DFT results

At the r2SCAN+rVV10 level, the (02-21) surface of TeO3 (R-3c) shows a surface energy of 1.68 J m⁻².

According to DFT-r2SCAN, the (110) surface of TaVB3 (Cmcm) (ending in Ta over V) has a surface energy of 3.69 J m⁻².

According to DFT-r2SCAN, the (11$\bar{3}$) facet of Ni$_{2}$Pd$_{7}$Sb (C2/m, No. 12) has a surface energy of 1.28 J m⁻².

At the DFT-r2SCAN level, the (11$\bar{2}$0) facet of CdGa$_{4}$Sb$_{4}$Se (R3m, No. 160) shows a surface energy of 0.52 J m⁻².

At the PET-OMAD-S (machine-learned potential) level, the (010) facet of RbO$_{2}$ (C2/c, No. 15) (6.8 Å thick film) shows a surface energy of 0.19 J m⁻².

According to r2SCAN+rVV10, the (11-20) surface of TaRuGe (P-6m2) (8.5 Å film) (remark: doubtful: it includes the strain energy of another functional's geometry) has a surface energy of 2.70 J m⁻².

According to r2SCAN+U, the (010) surface of Rb2Ni(SeO4)2·6H2O (P21/c) (ending in O over OH) has a surface energy of 0.33 J m⁻².

According to DFT-r2SCAN, the (101) facet of Nb$_{5}$AlSn$_{2}$ (I4/mcm, No. 140) has a surface energy of 1.93 J m⁻².

According to r2SCAN+U, the (100) facet of inverse trirutile Cr$_{2}$WO$_{6}$ has a surface energy of 1.55 J m⁻².

According to HISS, the (10$\bar{1}$1) facet of hexagonal GeO$_{2}$ (13.8 Å thick film) (remark: doubtful: it includes the strain energy of another functional's geometry) has a surface energy of 1.64 J m⁻².

According to DFT-r2SCAN, the (0001) facet of Ta$_{36}$AuSi$_{17}$C$_{18}$ (R3m, No. 160) has a surface energy of 2.43 J m⁻².

At the r2SCAN+rVV10 level, the (11$\bar{2}$6) facet of CuPaF$_{6}$ (R$\bar{3}$, No. 148) (remark: perhaps lowered by a distortion) shows a surface energy of 0.30 J m⁻².

According to DFT-r2SCAN, the (01$\bar{1}$2) facet of 1:2 ordered perovskite Ba$_{3}$CaNb$_{2}$O$_{9}$ (terminated by a half layer of O, with BaNb beneath) has a surface energy of 0.84 J m⁻².

At the DFT-r2SCAN level, the (100) facet of CdSe$_{2}$ (Pbca, No. 61) shows a surface energy of 0.28 J m⁻².

At the DFT-r2SCAN level, a (0001)-oriented RbLi(NO₃)₂ surface (No. 148) shows a surface energy of 0.18 J m⁻².

According to DFT-r2SCAN, the (010) facet of Ga$_{4}$NbO$_{8}$ (C2/m, No. 12) (terminated by GaO$_{1.5}$ (out of Ga$_{4}$NbO$_{8}$), with Ga$_{3}$NbO$_{6.5}$ (out of Ga$_{4}$NbO$_{8}$) and Ga$_{4}$NbO$_{8}$ beneath) has a surface energy of 1.31 J m⁻².

According to r2SCAN+rVV10, the (112) facet of In$_{5}$Bi$_{2}$Te (I4/mcm, No. 140) has a surface energy of 0.45 J m⁻².

At the DFT-r2SCAN level, the (001) facet of BaBi$_{6}$O$_{4}$(PO$_{4}$)$_{4}$ (P$\bar{1}$, No. 2) (Bi-terminated, with O beneath) shows a surface energy of 0.54 J m⁻².

According to r2SCAN+rVV10, the (101) facet of AgCu$_{2}$TaSe$_{4}$ (P$\bar{4}$2m, No. 111) (terminated by a half layer of AgCuSe$_{2}$, with Se beneath) has a surface energy of 0.62 J m⁻².

According to DFT-r2SCAN, the (001) facet of ordered ZnI$_{1.5}$Br$_{1.5}$ (C2, No. 5) has a surface energy of 0.14 J m⁻².

At the PET-MAD-S 1.6 (machine-learned potential) level, the (100) surface of Pt7Ga2Sn (I4/mmm) (6.1 Å film) shows a surface energy of 1.66 J m⁻².

According to DFT-r2SCAN, the (11$\bar{2}$) facet of Y$_{6}$P$_{2}$Se$_{3}$S (C2/m, No. 12) (Y$_{6}$P$_{2}$Se$_{3}$S-terminated, with Y$_{6}$P$_{2}$Se$_{3}$S beneath) has a surface energy of 0.72 J m⁻².

According to DFT-r2SCAN, the (21-31) surface of Ca4Mg3H14 (P-62m) has a surface energy of 0.70 J m⁻².

According to DFT-r2SCAN, the (0001) facet of SrPt$_{3}$Al$_{2}$ (P6/mmm, No. 191) (terminated by a half layer of SrAl$_{2}$, with 3 Pt beneath) has a surface energy of 1.70 J m⁻².

At the r2SCAN+rVV10 level, the (331) facet of Zr$_{4}$Pt$_{2}$N (Fd$\bar{3}$m, No. 227) shows a surface energy of 2.44 J m⁻².

At the r2SCAN+U level, the (110) surface of BaCu2Ni2F12 (Pn-3) (remark: may be polar) shows a surface energy of 0.75 J m⁻².

According to DFT-r2SCAN, the (100) facet of Mn$_{2}$CoSi (I$\bar{4}$m2, No. 119) has a surface energy of 2.15 J m⁻².

According to DFT-r2SCAN, the (0001) surface of ScTiSbO6 (P-31c) (ending in half a plane of Sc over 3 O) has a surface energy of 0.98 J m⁻².

At the DFT-r2SCAN level, the (100) facet of NaUO$_{2}$(BO$_{3}$) (Pbcm, No. 57) (Na-terminated, with O beneath) shows a surface energy of 0.40 J m⁻².

According to DFT-r2SCAN, the (010) facet of Na$_{2}$PdSe$_{2}$ (Cmc2$_{1}$, No. 36) has a surface energy of 0.50 J m⁻².

According to DFT-r2SCAN, the (110) facet of cubic BaF$_{2}$ (Fm$\bar{3}$m, No. 225) (8.7 Å thick film) has a surface energy of 0.49 J m⁻². In the lab, BaF2 (Fm-3m) shows a surface energy of 0.28 J/m² (single crystal, solid-vapour).

According to DFT-r2SCAN, the (110) surface of Sm2GeB2O8 (Pbcn) has a surface energy of 1.16 J m⁻².